Computed values

Q: What does r2SCAN give for K3NbTe3Se (space group Pnma)?
A: The optical dielectric constant is 5.14.

Q: What does r2SCAN give for PdGeS (space group Pca21, No. 29)?
A: The optical dielectric constant is 21.99, the frequency of the lowest-lying optical mode is 112 cm^-1, the maximum phonon frequency ω_max at Γ (with NAC) is 354 cm^-1, the largest principal refractive index is 4.83 and the ⟨Z*⟩(Pd) is -1.75 e.

Task: estimate the r2SCAN result for Be7SiN6 (space group P31m).
Answer: optical dielectric constant 4.38, frequency of the lowest-lying optical mode 160 cm^-1, maximum phonon frequency ω_max at Γ (with NAC) 1125 cm^-1 and Reststrahlen band width (Re ε < 0) within 770–1250 cm⁻¹ 133 cm^-1

Q: What does HSE06 give for RbNbO2 (space group P63/mmc, No. 194)?
A: The optical dielectric constant is 8.10, the frequency of the softest optical mode at the Brillouin-zone center is 66 cm^-1 and the maximum phonon frequency ω_max at Γ (with NAC) is 669 cm^-1.

Task: estimate the HSE06 result for paraelectric LiTaO3.
Answer: optical dielectric constant 4.53, frequency of the softest optical mode at the Brillouin-zone center -166 cm^-1 and maximum phonon frequency ω_max at Γ (with NAC) 931 cm^-1
When LiTaO3 (R3c) is measured, the electronic permittivity is 4.73 (single crystal, at 500 nm, in the basal plane, square of index near 500 nm, not long-wavelength limit).

Q: What does r2SCAN give for AgBiS2 (space group R-3m)?
A: The optical dielectric constant is 14.64, the frequency of the lowest-lying optical mode is 61 cm^-1, the maximum phonon frequency ω_max at Γ (with NAC) is 253 cm^-1 and the ν(Ag) for oscillation in unison with its own images is 62 cm^-1.

Q: What does r2SCAN give for Bi2Ge3O9 (space group P63/m, No. 176)?
A: The optical dielectric constant is 3.73, the frequency of the softest optical mode at the Brillouin-zone center is 56 cm^-1 and the maximum phonon frequency ω_max at Γ (with NAC) is 909 cm^-1.

Task: estimate the r2SCAN result for Nb3O7Cl (space group Pnma).
Answer: optical dielectric constant 5.08, frequency of the lowest-lying optical mode 47 cm^-1, maximum phonon frequency ω_max at Γ (with NAC) 1003 cm^-1 and Reststrahlen band width (Re ε < 0) within 770–1250 cm⁻¹ 50 cm^-1

Task: estimate the r2SCAN result for LiCaLaN2 (space group P3m1, No. 156).
Answer: optical dielectric constant 6.51

Q: What does r2SCAN give for LiScBr4 (space group P2/c)?
A: The optical dielectric constant is 3.73, the frequency of the lowest-lying optical mode is 44 cm^-1, the maximum phonon frequency ω_max at Γ (with NAC) is 332 cm^-1 and the total bandwidth of hyperbolic dispersion is 160 cm^-1.

Task: estimate the r2SCAN result for NaAlF4 (space group P21/c).
Answer: optical dielectric constant 1.86, frequency of the lowest-lying optical mode 60 cm^-1, maximum phonon frequency ω_max at Γ (with NAC) 824 cm^-1 and polar coupling factor 1/ε(∞) − 1/ε(0) 0.383

Task: estimate the r2SCAN result for Th2Te4O11Cl2 (space group P-1, No. 2).
Answer: optical dielectric constant 4.08

Q: What does r2SCAN give for Ca2Zr3O8 (space group Pm, No. 6)?
A: The optical dielectric constant is 4.32, the frequency of the softest optical mode at the Brillouin-zone center is 68 cm^-1 and the maximum phonon frequency ω_max at Γ (with NAC) is 779 cm^-1.

Task: estimate the r2SCAN result for K2TaNbO6 (space group R3m).
Answer: optical dielectric constant 4.92, frequency of the softest optical mode at the Brillouin-zone center 151 cm^-1, maximum phonon frequency ω_max at Γ (with NAC) 914 cm^-1, lowest IR-active phonon frequency 151 cm^-1 and static birefringence Δn(0) 2.03

Q: What does r2SCAN give for NaTlBi2Se4 (space group R-3m, No. 166)?
A: The optical dielectric constant is 11.67, the frequency of the lowest-lying optical mode is 29 cm^-1, the maximum phonon frequency ω_max at Γ (with NAC) is 195 cm^-1, the ⟨Z*⟩(Tl) is 2.10 e and the largest principal refractive index is 3.63.

Q: What does r2SCAN give for CaCd(SeCN)4 (space group P-1)?
A: The optical dielectric constant is 3.48, the frequency of the softest optical mode at the Brillouin-zone center is 34 cm^-1 and the maximum phonon frequency ω_max at Γ (with NAC) is 2193 cm^-1.

Task: estimate the r2SCAN result for LiAsF6 (space group Fm-3m).
Answer: optical dielectric constant 1.87

Q: What does r2SCAN give for Th3N4 (space group R-3m, No. 166)?
A: The optical dielectric constant is 8.10.

Task: estimate the r2SCAN result for AgSnBSe4 (space group I-4, No. 82).
Answer: optical dielectric constant 8.22

Q: What does r2SCAN give for cubic RbCaBr3?
A: The optical dielectric constant is 2.80.

Task: estimate the r2SCAN result for (H3O)LiSO4 (space group P1, No. 1).
Answer: optical dielectric constant 2.18, frequency of the softest optical mode at the Brillouin-zone center 76 cm^-1 and maximum phonon frequency ω_max at Γ (with NAC) 2974 cm^-1

Task: estimate the HSE06 result for WMo2Te2O15 (space group P1, No. 1).
Answer: optical dielectric constant 5.22, maximum principal-axis Born charge Z* for Mo 9.98 e and largest principal refractive index 2.31

Task: estimate the PBEsol result for Sb2S3 (space group P21/m, No. 11).
Answer: optical dielectric constant 13.99, frequency of the softest optical mode at the Brillouin-zone center 48 cm^-1, maximum phonon frequency ω_max at Γ (with NAC) 326 cm^-1 and mean infrared-active phonon frequency 70 cm^-1
When Sb2S3 (phase not stated) is measured, the electronic permittivity is 9.5 (single crystal, along c, 90 K, far-infrared reflectivity).

Q: What does r2SCAN give for LaTaON2 (space group Pmc21, No. 26)?
A: The optical dielectric constant is 8.50, the frequency of the lowest-lying optical mode is 66 cm^-1, the maximum phonon frequency ω_max at Γ (with NAC) is 952 cm^-1, the largest principal refractive index is 3.12 and the maximum principal-axis Born charge Z* for Ta is 9.32 e.